DFT results

Compound	Symmetry	Case	Theory	Remark	Result
rhombohedral Fe4Ge3Si	No. 146	double counting: fixed, bands: r2scan, kelvin: 600	r2SCAN+DMFT at 600 K with a fixed double counting, paramagnetic	-	energy gap from paramagnetic DMFT 0.0 eV; largest long-lived local moment of the paramagnet along a single axis from dynamical mean-field theory 0.48 μB; largest unscreened (instantaneous) local moment along one axis within DMFT 1.73 μB
monoclinic intermetallic RhPd6Ag	No. 12	-	r2SCAN	-	principal EFG component Vzz at the Rh site 1.16 ×10²¹ V/m²; electric field gradient asymmetry η at the rhodium nucleus 0.26; principal EFG component Vzz at the Ag site -0.68 ×10²¹ V/m²; electric field gradient asymmetry η at the silver nucleus 0.06
hexagonal SrLa4Si3O13(10-12) slab	No. 173	-	r2SCAN	-	specific surface energy 1.11 J m⁻²
rhombohedral intermetallic ZrNi4Ga2Al	No. 166	-	r2SCAN	-	interband contribution to ε2 at 3 eV 9.0; interband contribution to ε2 at 5 eV 8.5
monoclinic intermetallic PdAgAu4	No. 12	-	r2SCAN	-	maximum ρλ over the transport axes 12.4 ×10⁻¹⁶ Ω m²
Bi(0001) on C-terminated MoC(0001) (tungsten carbide structure)	-	-	r2SCAN+rVV10	-	interfacial work of separation 1.56 J m⁻²; Young–Dupré contact angle 0 °; metal–substrate distance 1.64 angstrom
tetragonal silver magnesium tin telluride (Ag2MgSnTe4)	No. 121	holes in the valence band	HSE06 + spin-orbit coupling	-	thermopower at 900 K for a doping level of 1e+18 cm⁻³ 250 μV/K; thermopower at 900 K for a doping level of 1e+19 cm⁻³ 417 μV/K; thermopower at 900 K for a doping level of 1e+20 cm⁻³ 239 μV/K; thermopower at 900 K for a doping level of 1e+21 cm⁻³ 104 μV/K
orthorhombic magnesium mercury sulfide (Mg2HgS3)	No. 43	Hg_S, Wyckoff position 16b at (0.01, 0.42, 0.88)	DD-RSH-CAM	further charges may be stable	ε(2+/0) − Ev 2.57 eV; Ec − ε(2+/0) 0.92 eV; ε(0/2-) − Ev 3.28 eV; Ec − ε(0/2-) 0.21 eV
15R-zinc sulphide	-	H_i	r2SCAN with HSE06 band edges	-	ε(+/-) − Ev 2.13 eV; Ec − ε(+/-) 1.29 eV
hexagonal intermetallic La6RuGa2(10-10) slab	No. 189	-	r2SCAN	-	specific surface energy 0.81 J m⁻²
monoclinic Pb3Sn3SeS5	No. 8	-	MACE-MPA-0 (machine-learned potential)	-	minimum optical phonon frequency ω_min at the Γ point (imaginary modes negative) 37.26 cm^-1
tetragonal rubidium plutonium oxide (Rb2PuO4)	No. 139	-	HSE06	-	calculated min. direct gap 2.73 eV